Computed values

As1 Cs1 Eu1 S3 (#14) was studied in r2SCAN+rVV10, where its total spin moment per formula unit equals 7.00 μB. Fe8 P1 (#194) was studied in r²SCAN, where its total spin moment per formula unit equals 20.49 μB. Within r2SCAN+rVV10, Bi8 La4 Li3 (#115) is found to have a total spin moment per formula unit of 0.00 μB. Within r²SCAN, Fe2 S3 Se1 (#6) is found to have a total spin moment per formula unit of 0.00 μB. Ca1 Cs2 Se2 (#72) was studied in r2SCAN+rVV10, where its total spin moment per formula unit equals 0.00 μB. Within r2SCAN+U, Cu11V6O26 (P-1) is found to have a total spin moment per formula unit of 0.00 μB. Within PBE, Cr2 Mo1 N5 Ti2 (#160) (remark: another spin order may be lower) is found to have a total spin moment per formula unit of 4.46 μB. Within r2SCAN+D3(BJ), As1 Cu1 F5 (#15) (remark: not the ground state) is found to have a total spin moment per formula unit of 1.00 μB. La1 Pd4 Y1 (#63) was studied in r²SCAN, where its total spin moment per formula unit equals 0.00 μB. Within r2SCAN+U+rVV10, C1 Fe1 O7 S1 (#2) is found to have a total spin moment per formula unit of 0.00 μB. Within r2SCAN+U, Li1 Ni2 O4 Sc1 (#65) is found to have a total spin moment per formula unit of 0.00 μB. Fe2 La1 Si4 Y1 (#6) was studied in r²SCAN, where its total spin moment per formula unit equals 0.00 μB.